First-principles data

With r2SCAN, we obtain for the Pr 3d core level of Pr3Sn5 (Cmcm) (reference: fcc praseodymium, in space group 225) a chemical shift of the core level of 0.75 eV, an initial-state contribution to the core-level shift of 0.53 eV and a screening contribution to ΔE<sub>B</sub> of 0.22 eV. With r2SCAN, we obtain for the La 3d core level of L12 LaPd3 (Pm-3m) (reference: fcc lanthanum, in space group 225) a chemical shift of the core level of 0.39 eV, an initial-state contribution to the core-level shift of -1.43 eV and a screening contribution to ΔE<sub>B</sub> of 1.81 eV.